DFT results

Q: What does r²SCAN+rVV10 give for ScNbMoGa (space group P4mm)?
A: The unit cell volume (Z = 1) is 70.14 Å³.

Task: estimate the GGA-PBEsol result for InGa5N6 (space group #157).
Answer: unit-cell volume 143.7 Å³, number of atoms in the cell 12 and volume per atom 11.97 Å³

Task: estimate the r²SCAN+rVV10 result for TiTe2 (space group #227).
Answer: volume of the unit cell (Z = 16) 1337 Å³

Q: What does r²SCAN+U+rVV10 give for Ga3TiO6 (space group C2/m)?
A: The cell volume is 497.2 Å³ and the number of formula units Z is 4.

Task: estimate the r²SCAN result for Co2MoGa (space group P4/mmm).
Answer: cell volume V 50.04 Å³ and number of formula units Z 1

Q: What does HSE give for Na2SrP2 (space group I4/mmm)?
A: The cell volume is 231.3 Å³ and the number of formula units Z is 2.

Task: estimate the PBE+D3(BJ) result for cubic K3Sb.
Answer: unit-cell volume 584.3 Å³ and number of formula units Z 4

Q: What does r²SCAN give for Na3WO4F (space group #62)?
A: The unit-cell volume (36 atoms) is 534.6 Å³.

Task: estimate the r²SCAN result for InGa3SbAs3 (space group #25) (remark: doubtful: two programs disagree under PBEsol).
Answer: unit cell volume 205.1 Å³, number of formula units Z 1 and volume per atom 25.64 Å³

Q: What does GGA-PBEsol give for TaNi3GeSi3 (space group #6)?
A: The unit cell volume (Z = 1) is 105.6 Å³ and the volume per atom is 13.20 Å³.

Task: estimate the r²SCAN result for Li5Ni3O8 (space group P2/m).
Answer: unit cell volume 251.8 Å³ and number of formula units Z 2

Task: estimate the DFT-LDA result for Ba2SeH2 (space group I4/mmm).
Answer: cell volume V (10 atoms) 227.9 Å³ and volume per atom 22.79 Å³